Simulation summary

r²SCAN run on Sc2ZrGa9 [P4/mmm] (remark: metallic, and in good metals electrons carry most of the heat) finished: Pugh's ratio B/G = 2.55, speed of sound (longitudinal) = 4.55 km s⁻¹, shear wave velocity = 2.31 km s⁻¹, average elastic wave velocity vm = 2.59 km s⁻¹, ΘD = 300 K, κL,min = 0.77 W/(m·K)
PBEsol run on AgCu [P21/m], uniaxial [001] strain of -0.75% finished: mean atomic volume = 14.0 Å³ per atom
r²SCAN run on HfTi2Ta [P4/mmm] finished: product of resistivity and electron mean free path along the least favourable axis = 19.3 ×10⁻¹⁶ Ω m²
r²SCAN run on Pd6Ag2P [Fm-3m] finished: average net Bader charge per Pd atom = -0.13 e, average net Bader charge per Ag atom = 0.17 e, average net Bader charge per P atom = 0.45 e
r²SCAN run on Nb3Rh/Si(001) interface finished: areal energy density of the interface = -0.25 J m-2
r²SCAN run on SrGeN2 [I-42d] (remark: signs depend on the cell's orientation) finished: ionic Pockels tensor component r63^ion = -1.83 pm/V, ionic Pockels tensor component r41^ion = -0.94 pm/V
r²SCAN run on CrPt8Ga2 [C2/m] finished: nearest-neighbour bond length d(Pt–Ga) = 2.52 Å, nearest-neighbour bond length d(Cr–Pt) = 2.65 Å
r²SCAN run on ScSi2NbO8 [I-4], neutral Nb vacancy, 48-atom cell finished: computed widest band gap in the vicinity of the Fermi level = 0.949 eV, computed gap between the highest occupied and lowest unoccupied levels = 0.000 eV
r²SCAN run on CrNi2Ir2 [Immm] finished: Cr-site Vzz = -2.55 ×10²¹ V/m², magnitude of CQ(Cr) = 9.23 MHz, highest nuclear quadrupole resonance frequency of chromium = 4.70 MHz, Ni-site Vzz = 2.37 ×10²¹ V/m², electric field gradient asymmetry η at the nickel nucleus = 0.23
PBEsol run on Ta2RuN [P-6m2] finished: lowest ω_opt(Γ) (< 0 if imaginary) = -84.78 cm⁻¹
r²SCAN + spin-orbit coupling run on BaCrF4 [I4/mcm] finished: magnetic anisotropy energy density = -0.32 MJ/m³, magnetocrystalline anisotropy energy = -0.20 meV per magnetic atom, μ₀M_spin = 0.46 T
PBE0 run on LiCu3TiS4 [P-43m], r²SCAN-relaxed geometry finished: computed smallest direct band-gap energy Eg,dir = 3.76 eV
HSE06 run on Cs2SnIClBr2 [Pm] finished: D_calc = 3.431 g/cc, average nearest-neighbor distance ⟨dNN⟩ = 3.075 Å, length of lattice vector a = 8.580 Å, length of lattice vector b = 4.669 Å, lattice parameter c = 8.579 Å, lattice angle β of the conventional cell = 95.64 deg
r²SCAN run on SnO1.958Te0.042 [P42/mnm], random-alloy phase finished: E_f = -1.75 eV per atom
r²SCAN run on CaTi2S4 [P-1] finished: magnetic moment = 0.00 μB per atom
r²SCAN run on Fe3Zn [P42/mcm] finished: magnetic moment = 1.95 μB per atom